Calculated properties

Cs3NaPb4 (space group Pmmn) / r²SCAN / unit cell volume 782.7 Å³ / number of atoms in the cell 16
CrP4 (space group C2/c) / GGA-PBEsol / unit cell volume 289.4 Å³ / number of formula units Z 4 / volume per atom 14.47 Å³
La2Ag3Pd (space group Pmm2) / BEEF-vdW / unit cell volume (6 atoms) 151.0 Å³
Ti6IrCu (space group Pm-3) / GGA-PBEsol / unit cell volume (Z = 1) 120.6 Å³
W3MoSi8 (space group Cmmm) / GGA-PBE / unit cell volume 328.5 Å³ / number of formula units Z 2 / volume per atom 13.69 Å³
Ag2ZnSiS4 (space group Pc) / r²SCAN / unit cell volume 333.3 Å³ / number of atoms in the cell 16
GaBr (space group C2/m) / PET-OMAD-S+D3(BJ) (machine-learned potential) / unit cell volume 234.4 Å³ / number of atoms in the cell 8
LaRhSn (space group C2/m) / r²SCAN / unit cell volume 293.5 Å³ / number of atoms in the cell 12 / volume per atom 24.46 Å³
TiRh6Ir3 (space group C2/m) / r²SCAN / unit cell volume (Z = 2) 279.2 Å³ / volume per atom 13.96 Å³
TaCu (space group P4/mmm) / GGA-PBE / unit cell volume (Z = 1) 30.35 Å³ / volume per atom 15.18 Å³
Hf4ZrC5 (space group I4/m) / GGA-PBEsol / unit cell volume 246.4 Å³ / number of formula units Z 2
L21 FeCo2Ge / HSE / unit cell volume 187.1 Å³ / number of atoms in the cell 16
LiTaO3 (space group P4/mbm) / GGA-PBEsol / unit cell volume 113.1 Å³ / number of atoms in the cell 10 / volume per atom 11.31 Å³
TaAl3 (space group P4/mmm) / GGA-PBEsol / unit cell volume (4 atoms) 65.62 Å³ / volume per atom 16.41 Å³
Ga3N2Sb (space group Cm) / HSE / unit cell volume 388.8 Å³ / number of formula units Z 4
RbAu (space group P42/nmc) / r²SCAN / unit cell volume (16 atoms) 581.8 Å³
FeO2 (space group Pbcn) / r²SCAN / unit cell volume 111.2 Å³ / number of atoms in the cell 12
B1 PbTe / r²SCAN / unit cell volume (8 atoms) 279.1 Å³ / volume per atom 34.88 Å³
CoMoSi4 (space group Cmmm) / WC / unit cell volume (12 atoms) 154.0 Å³ / volume per atom 12.83 Å³
Ti5Si (space group R32) / optB88-vdW / unit cell volume (hexagonal axes) 292.6 Å³ / number of formula units Z 3
chalcopyrite MgSiP2 (space group I-42d) / r²SCAN / unit cell volume 332.4 Å³ / number of atoms in the cell 16
Na3AlF6 (space group P21/c) / GGA-PBEsol / unit cell volume 235.8 Å³ / number of formula units Z 2
C13H21NO2 (space group P-1) / r²SCAN+rVV10 / unit cell volume 598.7 Å³ / number of formula units Z 2 / volume per atom 8.090 Å³
perovskite CaNiH3 / GGA-PBE / unit cell volume (Z = 1) 43.79 Å³ / volume per atom 8.757 Å³
BaCaMg4As4 (space group Cmme) / SevenNet-l3i5 (machine-learned potential) / unit cell volume (40 atoms) 1016 Å³
ZrRuSi (space group P21/m) / SevenNet-l3i5 (machine-learned potential) (remark: doubtful: it relaxed to a cell whose proportions differ from the given one's by over 8%) / unit cell volume 98.57 Å³ / number of formula units Z 2
Zr2TiS6 (space group C2/m) / r²SCAN+D3(BJ) / unit cell volume (18 atoms) 388.4 Å³ / volume per atom 21.58 Å³
Al3PAs2 (space group P-3m1) / rVV10 / unit cell volume 110.8 Å³ / number of formula units Z 1
Co2AlSi (space group Fm-3m) / GGA-PBEsol / unit cell volume 172.1 Å³ / number of formula units Z 4
NbW2MoTe8 (space group P-6m2) / r²SCAN+rVV10 / unit cell volume 313.0 Å³ / number of atoms in the cell 12
Ag8MgZn15B8O32 (space group I-4) / r²SCANh / unit cell volume 1321 Å³ / number of formula units Z 2
rock-salt KBr (space group Fm-3m) / r²SCAN / unit cell volume 288.6 Å³ / number of atoms in the cell 8